DFT results

When Cs₂MoBr₄Cl₂ (space group No. 12) is calculated with r2SCAN+U+rVV10, the mean spins with what they induce (Mo) is 2 μB.

We ran r2SCAN+U on SrNi₂V₂O₈ (strontium nickel vanadium oxide) (space group No. 110) and found that its mean spins with what they induce (Ni) is 2 μB.

When ZrNi4Ru (space group F-43m) is calculated with r²SCAN, the mean spins with what they induce (Ni) is 0.43 μB and the mean spins with what they induce (Ru) is 0.94 μB.

When C₂₆H₂₈CoF₂N₄O₁₀ (space group No. 2) is calculated with r2SCAN+rVV10, the mean spins with what they induce (Co) is 3 μB.

When Na₄PdIn₃O₈ (sodium palladium indium oxide) (space group No. 12) is calculated with r²SCAN, the mean spins with what they induce (Pd) is 1 μB.

We ran r2SCAN+U on MgVBO₄ (space group No. 63) and found that its mean spins with what they induce (V) is 2 μB.

When Sr₂CaIrO₆ (strontium calcium iridium oxide) (space group No. 14) is calculated with r²SCAN, the mean spins with what they induce (Ir) is 2.86 μB.

We ran r²SCAN on intermetallic NbMn₄Ir (space group No. 216) and found that its mean spins with what they induce (Mn) is 2.91 μB.

When NiCr₂Se₄ (nickel chromium selenide) (space group No. 12) is calculated with r²SCAN, the mean spins with what they induce (Ni) is 1.62 μB and the mean spins with what they induce (Cr) is 2.86 μB.

When HgVTeO6 (space group C2/c) is calculated with r²SCAN, the mean spins with what they induce (V) is 1 μB.

When FeI₂ (iron diiodide) (space group No. 12) is calculated with r2SCAN+U+rVV10, the mean spins with what they induce (Fe) is 4 μB.

When RbFe₃(SeO₄)₂(OH)₆ (space group No. 166) is calculated with r2SCAN+U, the mean spins with what they induce (Fe) is 5 μB.